Simulation summary

According to r²SCAN, CaAl2Te4 (P4/nbm) has a conventional cell volume of 448.3 Å³ and a number of atoms in the cell of 14.
At the r²SCAN level, YNbO4 (P2/c) shows a conventional cell volume (Z = 2) of 146.6 Å³ and a volume per atom of 12.22 Å³.
At the GGA-PBEsol level, UFe4B (P6/mmm) (remark: doubtful) shows a conventional cell volume of 138.4 Å³ and a number of formula units Z of 2.
According to r²SCAN, γ-lithium boronitride has a conventional cell volume (48 atoms) of 443.0 Å³.
According to MACE-MPA-0 (machine-learned potential), Ag2ClI (R-3m) has a conventional cell volume (hexagonal axes) of 307.3 Å³, a number of formula units Z of 3 and a volume per atom of 25.60 Å³.
According to r2SCAN+rVV10, Hg2BrF (I4mm) has a conventional cell volume of 203.2 Å³ and a number of formula units Z of 2.
At the SOGGA11 level, CrVO4-type thallic phosphate shows a conventional cell volume (Z = 4) of 351.2 Å³.
According to r2SCAN+rVV10, ScRuSi (P-62m) has a conventional cell volume of 137.2 Å³ and a number of atoms in the cell of 9.
According to r²SCAN, LuPtIn (P-62m) has a conventional cell volume of 186.8 Å³, a number of atoms in the cell of 9 and a volume per atom of 20.76 Å³.
According to PET-OMAD-S (machine-learned potential), BaAlAsPO8 (P3m1) has a conventional cell volume of 171.0 Å³ and a number of formula units Z of 1.
According to GGA-PBEsol, MoCoIr (Imma) has a conventional cell volume (Z = 4) of 161.1 Å³.
According to r²SCAN, Nb3Mo5 (Im-3m) has a conventional cell volume of 262.2 Å³ and a number of atoms in the cell of 16.
At the HSE level, NbCu2 (I4/mmm) shows a conventional cell volume (Z = 2) of 83.58 Å³ and a volume per atom of 13.93 Å³.
At the r²SCAN level, Sr2Rh3Al (R-3m) shows a conventional cell volume (hexagonal axes, 18 atoms) of 346.1 Å³.
According to GGA-PBEsol, ordered Si0.125Ge0.875 (Cm) has a conventional cell volume of 357.5 Å³, a number of atoms in the cell of 16 and a volume per atom of 22.35 Å³.
According to PET-OMat-S (machine-learned potential), TiNbSi2 (Pmc2_1) has a conventional cell volume of 121.8 Å³ and a number of atoms in the cell of 8.
According to PET-OMAD-S (machine-learned potential), Zn3PI3 (Pm) has a conventional cell volume of 201.9 Å³, a number of formula units Z of 1 and a volume per atom of 28.85 Å³.
At the r2SCAN+D3(BJ) level, silicon ditelluride (Ibam) shows a conventional cell volume of 416.4 Å³ and a number of formula units Z of 4.
At the r²SCAN level, CaHfIr (P4/nmm) shows a conventional cell volume (Z = 2) of 146.5 Å³.
According to SevenNet-0 (machine-learned potential), Na4IrO4 (I4/m) has a conventional cell volume of 256.3 Å³ and a number of atoms in the cell of 18.
At the MACE-MPA-0+D3(BJ) (machine-learned potential) level, ZrSe2Br2 (C2/m) shows a conventional cell volume of 548.3 Å³, a number of formula units Z of 4 and a volume per atom of 27.42 Å³.
At the GGA-PBE level, InSc3O6 (Cm) shows a conventional cell volume (Z = 2) of 254.6 Å³ and a volume per atom of 12.73 Å³.
At the r²SCAN level, SrCo2GeN (Cmcm) shows a conventional cell volume of 293.4 Å³, a number of atoms in the cell of 20 and a volume per atom of 14.67 Å³.
At the GGA-PBE level, Mg6P3Br2Cl (R32) shows a conventional cell volume (hexagonal axes) of 908.5 Å³ and a number of atoms in the cell of 36.